Computed values

- Hf2ZrTeS4Se (space group Cm): r2SCAN+D3(BJ) formation energy referenced to the Cm phases of Hf2ZrS5Se and Hf2ZrTe5Se 6.785 meV atom⁻¹